BaSn₂ (#141); r²SCAN; mean Bader charge on barium atoms 1.28 e; mean Bader charge on tin atoms -0.64 e
LaPtPO (#129); r²SCAN; La 5d projected DOS at the Fermi level (states/eV per La atom) 0.15; La 4f projected DOS at the Fermi level (states/eV per La atom) 0.055; Pt 5d projected DOS at the Fermi level (states/eV per Pt atom) 0.40; P 3p projected DOS at the Fermi level (states/eV per P atom) 0.50; O 2p projected DOS at the Fermi level (states/eV per O atom) 0.033
VB(001)/hexagonal MoS₂(0001); r2SCAN+rVV10; shortest film–substrate distance 2.37 Å; interfacial dipole shift -0.676 eV
Pd₂ZnAl₆ (#12); r²SCAN; CIE 1976 lightness 88; CIELAB a* 0.00; CIELAB b* 7; chroma C* 7
iron monosilicide (#221), -2% equibiaxial strain in (110); LDA; ⟨vF⟩ 1.822 10⁵ m/s; strain energy 12.56 meV atom⁻¹; half-trace of the in-plane stress tensor (compression negative) -10.61 GPa
InAl₂As₃ (#9); r2SCAN + SOC; Seebeck coefficient S of the undoped material at 900 K -357 μV K⁻¹
NbMoTe4 (P-3m1); PBEsol+DMFT; largest persistent d-electron local moment in the paramagnet 0.294 μ_B; max. d-shell μ_inst 1.798 μ_B; QP mass enhancement 1.167
Ti₃VC₂ (#74); r²SCAN; n(Ti 3d) per atom summed over filled states 2.8; Ti 3d-band center vs. EF (occupied states) -1.95 eV; n(V 3d) per atom summed over filled states 3.8; V 3d-band center vs. EF (occupied states) -1.94 eV; n(C 2p) per atom summed over filled states 3.4; C 2p-band center vs. EF (occupied states) -3.61 eV
K₂CuCoCl₆ (#2); HSE06; calculated lowest direct bandgap 2.50 eV
Fm-3m SrO(100) on P21/c La2SiO5(100); r2SCAN+rVV10; separation work 1.15 J/m^2; shortest film–substrate distance 2.43 Å; interfacial dipole shift -0.0605 eV
Rh5Ga2Al (Pbam); r²SCAN; absorptive part of the interband relative permittivity at 0.5 eV 76; absorptive part of the interband relative permittivity at 0.75 eV 71; absorptive part of the interband relative permittivity at 1 eV 49; absorptive part of the interband relative permittivity at 1.25 eV 40; absorptive part of the interband relative permittivity at 1.5 eV 34; absorptive part of the interband relative permittivity at 2 eV 29
monolayer WSi2N4 on Pd(100); r2SCAN+rVV10; Wad (unrelaxed) 0.691 J/m^2; interface distance d 2.538 Å; WF of the contact 5.148 eV; vacuum level (VL) shift due to the added sheet -1.192 eV